Task: estimate the r2SCAN+U result for SrNiF$_{6}$ [R$\bar{3}$m, no. 166].
Answer: electron mass (in the ab plane) 4.9 m_e and electron mass (along c) 2.1 m_e

Task: estimate the r2SCAN+rVV10 result for GeTe [Pnma].
Answer: electron mass (along a) 0.093 m_e, electron mass (along b) 1.2 m_e and electron mass (along c) 1.6 m_e

Task: estimate the r2SCAN+rVV10 result for ordered Cs$_{1.5}$K$_{0.5}$AgH$_{3}$ [P$\bar{3}$m1, no. 164].
Answer: electron mass (in the ab plane) 2.2 m_e and electron mass (along c) 1.8 m_e

Q: What does r2SCAN+U give for Cs$_{2}$VO(P$_{2}$O$_{7}$) [Pnma, no. 62]?
A: The electron mass (along c) is 14 m_e, the electron mass (along b) is 15 m_e and the electron mass (along a) is 48 m_e.

Task: estimate the r2SCAN meta-GGA result for FrMgAlF$_{6}$ [Imma, no. 74].
Answer: electron mass (along b) 0.44 m_e, electron mass (along a) 0.45 m_e and electron mass (along c) 0.45 m_e

Task: estimate the r2SCAN meta-GGA result for CsLi$_{4}$NbO$_{5}$ [P$\bar{1}$, no. 2].
Answer: electron mass (at 13° from the normal to the ac plane) 1.4 m_e, electron mass (at 4° from a) 2.5 m_e and electron mass (at 2° from the normal to the ab plane) 25 m_e

Task: estimate the r2SCAN meta-GGA result for Na3LiZnTeO6 [C2].
Answer: electron mass (at 4° from the normal to the bc plane) 0.43 m_e, electron mass (along b) 0.44 m_e and electron mass (at 4° from c) 0.47 m_e

Q: What does r2SCAN meta-GGA give for PdAuF$_{6}$ [P$\bar{1}$, no. 2]?
A: The electron mass (at 5° from [1−11]) is 1.7 m_e and the electron mass (along [1−1−1]) is 4.7 m_e.

Q: What does r2SCAN+U give for Mg$_{2}$Co$_{3}$O$_{8}$ [P$\bar{1}$, no. 2]?
A: The electron mass (at 5° from a) is 4.0 m_e, the electron mass (at 14° from [1−1−1]) is 19 m_e and the electron mass (at 21° from [01−1]) is 40 m_e.

Q: What does r2SCAN meta-GGA give for Ag$_{3}$BiS$_{3}$ [R3c, no. 161]?
A: The electron mass (in the ab plane) is 0.51 m_e and the electron mass (along c) is 0.41 m_e.

Q: What does r2SCAN meta-GGA give for lanthanum sulfate [C2/c, no. 15]?
A: The electron mass (along c) is 9.6 m_e and the electron mass (along b) is 41 m_e.

Task: estimate the r2SCAN meta-GGA result for rhombohedral PrOF.
Answer: electron mass (in the ab plane) 0.81 m_e

Task: estimate the r2SCAN+rVV10 result for CsHoSnCl$_{6}$ [P312, no. 149].
Answer: electron mass (in the ab plane) 2.2 m_e and electron mass (along c) 2.9 m_e

Q: What does r2SCAN+U give for K$_{3}$Ca$_{2}$UO$_{6}$ [C2/m, no. 12]?
A: The electron mass (at 8° from [10−1]) is 7.2 m_e, the electron mass (at 3° from [101]) is 9.0 m_e and the electron mass (along b) is 10 m_e.

Task: estimate the r2SCAN meta-GGA result for Sr2SnO2Se2 [C2/m].
Answer: electron mass (along b) 0.64 m_e, electron mass (at 15° from c) 1.4 m_e and electron mass (at 15° from the normal to the bc plane) 2.7 m_e

Task: estimate the r2SCAN+rVV10 result for C$_{12}$H$_{8}$Cl$_{2}$MnN$_{4}$ [P2$_{1}$/c, no. 14].
Answer: electron mass (along a) 2.4 m_e, electron mass (along b) 6.0 m_e and electron mass (along c) 33 m_e

Q: What does r2SCAN meta-GGA give for RbZn2SbH2 [Cmcm]?
A: The electron mass (along c) is 0.19 m_e and the electron mass (along a) is 1.4 m_e.

Q: What does r2SCAN+rVV10 give for Cs$_{2}$RbSn$_{2}$Br$_{7}$ [I4/mmm, no. 139]?
A: The electron mass (in the ab plane) is 0.17 m_e and the electron mass (along c) is 8.7 m_e.

Q: What does r2SCAN meta-GGA give for LiSr2BiO [P4/mmm]?
A: The electron mass (in the ab plane) is 0.24 m_e and the electron mass (along c) is 0.14 m_e.

Task: estimate the r2SCAN+rVV10 result for Tl2TbDySe4 [P2/m].
Answer: electron mass (along b) 0.55 m_e, electron mass (along a) 0.57 m_e and electron mass (normal to the ab plane) 4.5 m_e

Task: estimate the r2SCAN+U result for Ba$_{2}$TaVO$_{6}$ [I4/mmm, no. 139].
Answer: electron mass (in the ab plane) 0.48 m_e

Q: What does r2SCAN meta-GGA give for CaMg$_{2}$TcN$_{4}$ [Pmn2$_{1}$, no. 31]?
A: The electron mass (along b) is 2.2 m_e, the electron mass (along c) is 2.8 m_e and the electron mass (along a) is 10 m_e.

Q: What does r2SCAN+rVV10 give for Ba$_{2}$Sb$_{3}$ [P2$_{1}$/c, no. 14]?
A: The electron mass (at 12° from [10−1]) is 0.45 m_e, the electron mass (at 30° from [101]) is 0.53 m_e and the electron mass (along b) is 0.88 m_e.

Task: estimate the r2SCAN meta-GGA result for TmMoO$_{4}$Cl [C2/m, no. 12].
Answer: electron mass (at 23° from a) 1.2 m_e, electron mass (along b) 1.5 m_e and electron mass (at 23° from the normal to the ab plane) 2.2 m_e